PBEsol+DMFT gives MgMoSe4 (C2/c) a Sommerfeld constant of 1.362 mJ/(mol K²).

PBEsol+DMFT gives Hf2CrMn3 (R-3m) a Sommerfeld constant of 34.434 mJ/(mol K²).

PBEsol+DMFT gives Ru2Rh (I4/mmm) a Sommerfeld constant of 7.416 mJ/(mol K²).

PBEsol+DMFT predicts that PtRu (Pm-3m) has a Sommerfeld constant of 8.604 mJ/(mol K²).

PBEsol+DMFT predicts that Se4Te2V3 (Cm) has a Sommerfeld constant of 24.903 mJ/(mol K²).

PBEsol+DMFT gives Cr3FeMo2 (R-3m) (with the lattice vectors of Nb2Cr3Fe) a Sommerfeld constant of 32.160 mJ/(mol K²).

PBEsol+DMFT predicts that CoGe4 (P3121) has a Sommerfeld constant of 2.595 mJ/(mol K²).

PBEsol+DMFT predicts that NbZn3 (P-6m2) has a Sommerfeld constant of 7.008 mJ/(mol K²).

PBEsol+DMFT gives ordered WVS0.5Te3.5 (P3m1) a Sommerfeld constant of 23.106 mJ/(mol K²).

PBEsol+DMFT predicts that AlFeSn (I4mm) has a Sommerfeld constant of 31.65 mJ/(mol K²).

PBEsol+DMFT predicts that CoFe4Ga5 (P4/mmm) (under biaxial strain of +1% in the (001) plane) has a Sommerfeld constant of 56.21 mJ/(mol K²).

PBEsol+DMFT predicts that Ag3Co2Cu4In (Amm2) has a Sommerfeld constant of 96.14 mJ/(mol K²).

PBEsol+DMFT gives MoSeTe (P-3m1) (with the lattice vectors of ZrSeTe) a Sommerfeld constant of 8.226 mJ/(mol K²).

PBEsol+DMFT predicts that 1T-PdS2 has a Sommerfeld constant of 2.619 mJ/(mol K²).

PBEsol+DMFT predicts that Ru2Al3 (P-3m1) has a Sommerfeld constant of 3.455 mJ/(mol K²).

PBEsol+DMFT gives Co5Ni (Cmmm) (uniaxially strained by -0.8% along [100]) a Sommerfeld constant of 102.36 mJ/(mol K²).